DFT results

According to r2SCAN+rVV10, C17H13AgClN3O4S in P-1, triclinic has an elastic modulus c45 of -7.0 GPa, an elastic modulus c46 of -1.5 GPa and an elastic modulus c56 of 5.2 GPa.

According to r2SCAN+rVV10 shifted to the HSE06 gap, C22H28N2NiO10 in P-1, triclinic has a principal refractive index at 589 nm (axis inclined 50° to c) of 1.50, a refractive index for 589 nm light polarised at an angle of 27° to the b-axis of 1.83 and a principal refractive index at 589 nm (axis inclined 40° to c) of 2.00.

At the r²SCAN level, ordered Mg0.9375Zn0.0625O in P4/mmm, tetragonal (at 600 kelvin) shows a cutoff frequency for 50% of the phonon heat transport of 105 cm-1 and a cutoff frequency for 90% of the phonon heat transport of 399 cm-1.

According to r²SCAN, ZrPbO3(1 2 2) in Amm2, orthorhombic has a surface formation energy of 1.09 J m-2.

At the r2SCAN+rVV10 shifted to the HSE06 gap level, AgTlTeBr6 in P312, trigonal shows an ordinary-ray index of refraction at a wavelength of 589 nm of 2.60 and a n (E ∥ c, λ = 589 nm) of 2.55.

According to r2SCAN+rVV10, InGe3Bi in P21/m has a heat of formation of 0.26 eV/atom.

At the r²SCAN level, Pt6MnSc in P4/mmm, tetragonal shows a saturation magnetisation μ_0M_s of 0.44 T and a P(E_F) of 15 %.

At the DD-RSH-CAM with spin-orbit coupling level, ZnHg3Mg4Li8P8 in P-4, tetragonal shows a theoretical band-gap energy of 1.96 eV.

At the r2SCAN+rVV10 level, ReCsH2Cl8 in P-1, triclinic shows an energy above the convex hull of 7 meV per atom, a cohesive energy of the solid of 3.08 eV/atom, a mass per unit volume of 3.45 g cm⁻³ and a formation energy with SOC of -1.082 eV/atom.

According to Boltzmann equation in the hybrid HSE06+D3, tetradymite-type Sb2Te2Se (temperature: 300) has an average lattice thermal conductivity at 300 K from the Boltzmann transport equation (HSE06) of 2.36 W m-1 K-1, a smallest principal value of the HSE06 BTE lattice thermal conductivity tensor at 300 K of 0.70 W m-1 K-1, a ratio of largest to smallest principal lattice thermal conductivity at 300 K from the phonon Boltzmann equation at the HSE06 level of 4.55, a mode-averaged relative phonon linewidth ⟨Γ/ω⟩ (HSE06 + BTE, 300 K) of 2.50 % and a proportion of lattice thermal conductivity due to interband phonon tunnelling at 300 K (Boltzmann transport, HSE06) of 6.00 %.

At the r²SCAN level, IrRh2Ca8 in Cm, monoclinic shows a Rh 4d electron count per atom (filled states) of 9.1, a normalized first moment of the occupied Rh 4d projected density of states about E_F of -1.73 eV, an Ir 5d electron count per atom (filled states) of 8.9 and a normalized first moment of the occupied Ir 5d projected density of states about E_F of -1.92 eV.

According to r²SCAN, YAu4Ge2 in Cmmm has a DOS(E_F) (with SOC) of 0.28 per eV per atom.

According to r²SCAN, AuCoZr3 in C2/m, monoclinic has a ratio of absorption cross-section to particle volume for a small sphere suspended in water at wavelengths of 400 to 700 nm of 15 μm²/μm³ and a ratio of absorption cross-section to particle volume for a small sphere suspended in water at wavelengths of 700 to 1350 nm of 3.9 μm²/μm³.

At the r2SCANh level, Lu4As2O9 in P1, triclinic shows a static dielectric constant κ of 8.7.

At the r2SCAN+rVV10 level, Y5Ge2Sb2 in Cmce, orthorhombic shows a DOS at the Fermi level of 0.77 per eV per atom.

According to r²SCAN, YGe2 in I41/amd, tetragonal (at the lattice parameters of YSi2) has a ⟨d_NN⟩ of 2.589 angstrom and a mean distance between the germanium site and the 3 closest atoms of 2.362 angstrom.

According to GGA-PBEsol, Zn2Li2Na2Se3S in Cm, monoclinic has a V/N of 19.9 Å^3/atom.

According to r2SCAN+rVV10 with HSE06 band edges, a tetragonal CuGaSe2(110)/palmierite-type Ba3V2O8(01-12) heterostructure has a valence band discontinuity ΔE_v (positive if higher in CuGaSe2) of 3.33 eV and a conduction band discontinuity ΔE_c (positive if higher in CuGaSe2) of -0.65 eV.

At the PBEsol+DMFT level, GaPt2V in P63/mmc, hexagonal shows a max. long-lived d moment (PM state) of 0.997 Bohr magnetons, a largest unscreened (instantaneous) d-shell local moment of 2.165 Bohr magnetons and a quasi-particle mass in units of the bare band mass of 1.789.

According to r2SCAN+rVV10, CeSI in Pbca, orthorhombic has an I 5p-band center vs. VBM (occupied states) of -2.94 eV.

According to r2SCAN+rVV10, TcBr4 in Pbca, orthorhombic has a ⟨q_Bader⟩(Tc) of 1.37 e and a ⟨q_Bader⟩(Br) of -0.34 e.

According to WC, Ga4RhRu2Sc in R-3m, rhombohedral has a D(E) averaged from about 0.4 eV below to about 0.4 eV above E_F of 0.364 states/eV per atom.

According to r²SCAN, In2Mg15Ba2 in R-3m, rhombohedral has a width of the photon-energy range with hyperbolic dispersion of 0.00 eV and an average interband dielectric loss factor ε″ over the 800–2500 nm band of 63.

According to MS1, A15 Mo3Ge in Pm-3n has a D(E) averaged from about 0.4 eV below to about 0.4 eV above E_F of 0.475 states/eV per atom.